Computed values

formula  symmetry  case  theory  remark  result
Ti2CoZn  P4/mmm, No. 123  -  r2SCAN+rVV10  -  density of states N(E) averaged over approximately EF ± 0.4 eV 0.985 states/eV per atom
NbW3Se5Te3  P3m1, No. 156  Li_i^{0}, 36-atom cell  rVV10  doubtful: the cell isn't fully relaxed  density of states N(E) averaged over approximately EF ± 0.4 eV 0.373 states/eV per atom
γ-TiAl  P4/mmm  -  optB88-vdW  -  density of states N(E) averaged over approximately EF ± 0.4 eV 0.869 states/eV per atom
V6CrMo3  Amm2  -  GGA-PBEsol  -  density of states N(E) averaged over approximately EF ± 0.4 eV 1.065 states/eV per atom; Hill shear modulus 49.86 GPa; Hill-averaged Young's modulus 139.4 GPa; highest Γ-point phonon frequency of the simulation cell 301.6 cm^-1; E_mix (ref. V3Cr2 and V3Mo2, both I4/mmm) 14.15 meV atom⁻¹; Poisson's ratio (Hill) 0.398